DFT results

According to HSE12s, monoclinic GeSi3C3Sn (Cm, monoclinic) (+1% biaxial strain in the (010) plane, other dimensions held) has a calculated band gap of 0.6 eV.
According to HISS, orthorhombic ordered Mg0.5Hg0.5Te (Pmn2_1, orthorhombic) (at 1 GPa) has a calculated band gap of 1.7 eV.
According to WC, LaY5P6 (C2/m) has a calculated band gap of 0.0 eV.
At the HSE level, triclinic ordered Th7Hf3.5Ti0.5O22 (P1, triclinic) shows a calculated band gap of 5.1 eV.
According to DFT-LDA, hexagonal Ti2NiPdGa2 (P-6m2, hexagonal) (at 12 GPa) has a calculated band gap of 0.0 eV.
At the B3PW91 level, trigonal GeScSbSe (P3m1, trigonal) shows a calculated band gap of 1.3 eV.
At the HSE level, orthorhombic LaRuH5 (Immm, orthorhombic) shows a calculated band gap of 1.6 eV.
According to HSE, orthorhombic Ca2MnCrN4 (Pmmn, orthorhombic) has a calculated band gap of 1.0 eV.